First-principles data

NbTe4I [P-1, No. 2] / r²SCAN+D4 / electron DOS mass: 2.12 mₑ / minimum energy separation to the next conduction band for states near the CBM: 0.62 eV / m*e along the lightest axis: 0.36 mₑ / heaviest principal electron mass: 2.35 mₑ / CB to CB+1 separation ΔE at the CBM k-point: 1.12 eV / m*_DOS,h: 0.99 mₑ
MoTe4Br [P-1] / r²SCAN / electron DOS mass: 1.20 mₑ / m*e along the lightest axis: 0.25 mₑ / heaviest principal electron mass: 1.24 mₑ / CB to CB+1 separation ΔE at the CBM k-point: 0.56 eV / m*_DOS,h: 2.13 mₑ / hole effective mass in the lightest direction: 0.67 mₑ
alpha-V2O5 [Pmmn] / r²SCAN / electron DOS mass: 3.50 mₑ / m*e along the lightest axis: 1.89 mₑ / heaviest principal electron mass: 8.27 mₑ / CB to CB+1 separation ΔE at the CBM k-point: 0.17 eV / m*_DOS,h: 7.05 mₑ / hole effective mass in the lightest direction: 1.52 mₑ
FeLu2N3 [Immm, No. 71] / r²SCAN / electron DOS mass: 0.94 mₑ / m*e along the lightest axis: 0.26 mₑ / heaviest principal electron mass: 0.89 mₑ / CB to CB+1 separation ΔE at the CBM k-point: 0.77 eV / m*_DOS,h: 1.22 mₑ / hole effective mass in the lightest direction: 0.61 mₑ
HgAsO3 [P-31m, No. 162] / r²SCAN / electron DOS mass: 0.23 mₑ / m*e along the lightest axis: 0.15 mₑ / heaviest principal electron mass: 0.29 mₑ / CB to CB+1 separation ΔE at the CBM k-point: 3.77 eV / m*_DOS,h: 1.64 mₑ / hole effective mass in the lightest direction: 0.37 mₑ
SnMgBaSe4 [I-4, No. 82] / r²SCAN+rVV10 / electron DOS mass: 0.55 mₑ / m*e along the lightest axis: 0.50 mₑ / heaviest principal electron mass: 0.63 mₑ / CB to CB+1 separation ΔE at the CBM k-point: 1.99 eV / m*_DOS,h: 1.08 mₑ / hole effective mass in the lightest direction: 0.87 mₑ
CdLiNaO2 [P3m1, No. 156] / r²SCAN / electron DOS mass: 0.30 mₑ / m*e along the lightest axis: 0.27 mₑ / heaviest principal electron mass: 0.33 mₑ / m*_DOS,h: 4.89 mₑ / hole effective mass in the lightest direction: 2.46 mₑ / largest principal effective mass of holes: 6.23 mₑ
Y2Se3Br [Immm, No. 71] / r²SCAN / electron DOS mass: 3.97 mₑ / m*e along the lightest axis: 0.13 mₑ / CB to CB+1 separation ΔE at the CBM k-point: 1.10 eV / m*_DOS,h: 1.03 mₑ / hole effective mass in the lightest direction: 0.23 mₑ / splitting between the top two valence bands at the VBM: 0.17 eV
cesium diiodobromide [Pnma, No. 62] / r²SCAN+rVV10 / electron DOS mass: 3.26 mₑ / m*e along the lightest axis: 1.32 mₑ / heaviest principal electron mass: 5.71 mₑ / CB to CB+1 separation ΔE at the CBM k-point: 0.00 eV / m*_DOS,h: 9.70 mₑ / hole effective mass in the lightest direction: 2.23 mₑ
CrInS3 [R3c, No. 161] / r²SCAN+rVV10 / electron DOS mass: 2.37 mₑ / m*e along the lightest axis: 1.17 mₑ / heaviest principal electron mass: 1.26 mₑ / CB to CB+1 separation ΔE at the CBM k-point: 0.40 eV / m*_DOS,h: 4.28 mₑ / hole effective mass in the lightest direction: 2.17 mₑ
Li2SnI6 [P-31m] / r²SCAN+rVV10 / electron DOS mass: 0.82 mₑ / m*e along the lightest axis: 0.51 mₑ / heaviest principal electron mass: 0.57 mₑ / CB to CB+1 separation ΔE at the CBM k-point: 4.03 eV / m*_DOS,h: 5.84 mₑ / hole effective mass in the lightest direction: 1.17 mₑ
scandium oxyiodide [C2/m, No. 12] / r²SCAN+D4 / electron DOS mass: 3.75 mₑ / minimum energy separation to the next conduction band for states near the CBM: 0.01 eV / m*e along the lightest axis: 0.93 mₑ / heaviest principal electron mass: 44.81 mₑ / CB to CB+1 separation ΔE at the CBM k-point: 0.03 eV / m*_DOS,h: 3.19 mₑ
Cr2O3 [R-3c] / r²SCAN+U / electron DOS mass: 9.23 mₑ / minimum energy separation to the next conduction band for states near the CBM: 0.11 eV / m*e along the lightest axis: 2.76 mₑ / heaviest principal electron mass: 3.08 mₑ / CB to CB+1 separation ΔE at the CBM k-point: 0.48 eV / m*_DOS,h: 18.13 mₑ
V2Tl2Cs2O7 [R-3m, No. 166] / r²SCAN / electron DOS mass: 3.56 mₑ / m*e along the lightest axis: 1.20 mₑ / heaviest principal electron mass: 20.98 mₑ / CB to CB+1 separation ΔE at the CBM k-point: 0.00 eV / m*_DOS,h: 1.02 mₑ / hole effective mass in the lightest direction: 0.78 mₑ
1T-platinum(IV) sulfide / r²SCAN+rVV10 / electron DOS mass: 1.17 mₑ / m*e along the lightest axis: 0.34 mₑ / heaviest principal electron mass: 0.36 mₑ / CB to CB+1 separation ΔE at the CBM k-point: 1.01 eV / m*_DOS,h: 3.36 mₑ / hole effective mass in the lightest direction: 0.74 mₑ
Sr2GaTaO6 [Fm-3m] / r²SCAN / electron DOS mass: 3.65 mₑ / m*e along the lightest axis: 1.45 mₑ / heaviest principal electron mass: 1.45 mₑ / CB to CB+1 separation ΔE at the CBM k-point: 0.00 eV / m*_DOS,h: 5.40 mₑ / hole effective mass in the lightest direction: 1.88 mₑ
MnPbTeI2 [P3m1, No. 156] / r²SCAN+rVV10 / electron DOS mass: 1.62 mₑ / m*e along the lightest axis: 0.55 mₑ / CB to CB+1 separation ΔE at the CBM k-point: 0.52 eV / m*_DOS,h: 1.65 mₑ / hole effective mass in the lightest direction: 0.48 mₑ / largest principal effective mass of holes: 1.63 mₑ
In2Te2S [Imm2, No. 44] / r²SCAN / electron DOS mass: 0.179 mₑ / m*e along the lightest axis: 0.168 mₑ / heaviest principal electron mass: 0.222 mₑ / CB to CB+1 separation ΔE at the CBM k-point: 1.54 eV / m*_DOS,h: 2.172 mₑ / hole effective mass in the lightest direction: 0.69 mₑ
2H-copper scandium oxide / r²SCAN / electron DOS mass: 2.27 mₑ / m*e along the lightest axis: 1.08 mₑ / heaviest principal electron mass: 1.20 mₑ / CB to CB+1 separation ΔE at the CBM k-point: 0.69 eV / m*_DOS,h: 19.39 mₑ / hole effective mass in the lightest direction: 2.38 mₑ
AlInAg2Te4 [I-4, No. 82] / r²SCAN+rVV10 / electron DOS mass: 0.12 mₑ / m*e along the lightest axis: 0.12 mₑ / heaviest principal electron mass: 0.13 mₑ / CB to CB+1 separation ΔE at the CBM k-point: 1.23 eV / m*_DOS,h: 0.83 mₑ / hole effective mass in the lightest direction: 0.52 mₑ
cubic RbPbI3 [Pm-3m] / r²SCAN+rVV10 / electron DOS mass: 0.73 mₑ / m*e along the lightest axis: 0.21 mₑ / heaviest principal electron mass: 0.21 mₑ / CB to CB+1 separation ΔE at the CBM k-point: 0.00 eV / m*_DOS,h: 0.14 mₑ / hole effective mass in the lightest direction: 0.15 mₑ
indium selenochloride [P2_1/m, No. 11] / r²SCAN+rVV10 / electron DOS mass: 0.96 mₑ / m*e along the lightest axis: 0.43 mₑ / heaviest principal electron mass: 0.59 mₑ / CB to CB+1 separation ΔE at the CBM k-point: 0.00 eV / m*_DOS,h: 1.41 mₑ / hole effective mass in the lightest direction: 0.33 mₑ
SrAg2GeS4 [I222, No. 23] / r²SCAN / electron DOS mass: 0.284 mₑ / m*e along the lightest axis: 0.198 mₑ / heaviest principal electron mass: 0.447 mₑ / CB to CB+1 separation ΔE at the CBM k-point: 1.61 eV / m*_DOS,h: 0.48 mₑ / hole effective mass in the lightest direction: 0.346 mₑ
NbSeBr [P6_3mc, No. 186] / r²SCAN / electron DOS mass: 2.17 mₑ / m*e along the lightest axis: 0.56 mₑ / heaviest principal electron mass: 0.75 mₑ / CB to CB+1 separation ΔE at the CBM k-point: 0.65 eV / m*_DOS,h: 1.13 mₑ / hole effective mass in the lightest direction: 1.14 mₑ
Y2CI2 [R-3m, No. 166] / r²SCAN+D4 / electron DOS mass: 2.14 mₑ / minimum energy separation to the next conduction band for states near the CBM: 2.86 eV / m*e along the lightest axis: 0.38 mₑ / heaviest principal electron mass: 7.48 mₑ / CB to CB+1 separation ΔE at the CBM k-point: 3.23 eV / m*_DOS,h: 1.66 mₑ
MgSnN2 [Pna21] / r²SCAN+rVV10 / electron DOS mass: 0.18 mₑ / m*e along the lightest axis: 0.18 mₑ / heaviest principal electron mass: 0.20 mₑ / CB to CB+1 separation ΔE at the CBM k-point: 2.58 eV / m*_DOS,h: 1.62 mₑ / hole effective mass in the lightest direction: 0.49 mₑ
HgZnS2 [Pmc21] / r²SCAN+rVV10 / electron DOS mass: 0.12 mₑ / m*e along the lightest axis: 0.12 mₑ / heaviest principal electron mass: 0.14 mₑ / CB to CB+1 separation ΔE at the CBM k-point: 1.27 eV / m*_DOS,h: 0.87 mₑ / hole effective mass in the lightest direction: 0.32 mₑ
ZnMnCa2Sb2F2 [P-4m2, No. 115] / r²SCAN / electron DOS mass: 3.82 mₑ / m*e along the lightest axis: 1.84 mₑ / heaviest principal electron mass: 4.29 mₑ / CB to CB+1 separation ΔE at the CBM k-point: 0.00 eV / m*_DOS,h: 0.92 mₑ / hole effective mass in the lightest direction: 0.20 mₑ
stannous thiocyanate [P-1, No. 2] / r²SCAN+rVV10 / electron DOS mass: 1.87 mₑ / m*e along the lightest axis: 0.74 mₑ / heaviest principal electron mass: 5.62 mₑ / CB to CB+1 separation ΔE at the CBM k-point: 0.68 eV / m*_DOS,h: 2.61 mₑ / hole effective mass in the lightest direction: 0.44 mₑ
CaBeAsI [P-3m1] / r²SCAN / electron DOS mass: 1.94 mₑ / m*e along the lightest axis: 0.29 mₑ / heaviest principal electron mass: 12.95 mₑ / CB to CB+1 separation ΔE at the CBM k-point: 0.56 eV / m*_DOS,h: 1.60 mₑ / hole effective mass in the lightest direction: 0.47 mₑ
Li4Sr3Si2N6 [C2/m] / r²SCAN / electron DOS mass: 1.34 mₑ / m*e along the lightest axis: 0.33 mₑ / heaviest principal electron mass: 3.50 mₑ / CB to CB+1 separation ΔE at the CBM k-point: 1.43 eV / m*_DOS,h: 2.29 mₑ / hole effective mass in the lightest direction: 0.58 mₑ
thallium(I) orthovanadate [Imm2, No. 44] / r²SCAN / electron DOS mass: 3.19 mₑ / m*e along the lightest axis: 0.64 mₑ / heaviest principal electron mass: 6.53 mₑ / CB to CB+1 separation ΔE at the CBM k-point: 0.76 eV / m*_DOS,h: 1.70 mₑ / hole effective mass in the lightest direction: 0.61 mₑ